First-principles data

Crystal, Symmetry, Functional, Worst-axis ρ_0λ [×10⁻¹⁶ Ω m²]
orthorhombic GaMg₆Sn, Amm2, r2SCAN, 15.4
monoclinic Ag₂Au₃Zn₇, P2/m, r2SCAN, 22.1